Task: estimate the r2SCAN+rVV10 result for CuSiO₃ (Pmma, #51).
Answer: hole DOS mass mdh 10 m₀, effective valence band density of states (300 K) 8.5e+20 cm⁻³ and energy offset ΔE to the next same-spin valence band 0.06 eV

Task: estimate the r2SCAN+rVV10 result for NaPbBiO₃ (P2₁/m, #11).
Answer: hole DOS mass mdh 4.4 m₀, effective valence band density of states (300 K) 2.3e+20 cm⁻³ and VB1–VB2 splitting 0.16 eV

Q: What does r2SCAN+rVV10 give for InOBr (Pmmn, #59)?
A: The hole DOS mass mdh is 5.1 m₀, the effective valence band density of states (300 K) is 2.9e+20 cm⁻³ and the VB1–VB2 splitting is 0.00 eV.

Q: What does r2SCAN+rVV10 give for C₄H₆ClN₃Zn (P2₁/c, #14)?
A: The hole DOS mass mdh is 10 m₀, the effective valence band density of states (300 K) is 8.4e+20 cm⁻³ and the VB1–VB2 splitting is 0.00 eV.

Q: What does r2SCAN+rVV10 give for NdBiI₆ (C2, #5)?
A: The hole DOS mass mdh is 4.1 m₀, the effective valence band density of states (300 K) is 2.1e+20 cm⁻³ and the VB1–VB2 splitting is 0.01 eV.

Q: What does r2SCAN+rVV10 give for Sn₃F₈ (P2₁/c, #14)?
A: The hole DOS mass mdh is 5.3 m₀, the effective valence band density of states (300 K) is 3e+20 cm⁻³ and the VB1–VB2 splitting is 0.00 eV.

Q: What does r2SCAN+rVV10 give for GdTeBr (Pmmn, #59)?
A: The hole DOS mass mdh is 1.2 m₀, the effective valence band density of states (300 K) is 3.2e+19 cm⁻³ and the energy offset ΔE to the next same-spin valence band is 0.32 eV.